When a neutral Sn vacancy (site 1 of 3) in Sn3Ge5SeTe7 in P1 (32-atom cell, from the pure elements) is calculated with PBEsol (remark: doubtful), the formation energy is 0.7 eV. We ran r2SCAN on a neutral H interstitial (H_i) in EuGe2-type barium disilicide (27-atom cell, Ba-rich growth conditions) and found that its formation energy is -0.1 eV. We ran r2SCAN on a neutral N vacancy in Ba2VN3 in Cmce (site 8f at 0 0.1 0.37, N-rich) and found that its formation energy is 3.2 eV. When a neutral Ba vacancy defect (Vac_Ba) in Ba3Al2Sn2 in Immm (4j site at (0.5, 0, 0.18), Ba-rich conditions) is calculated with r2SCAN, the formation energy is 2.3 eV.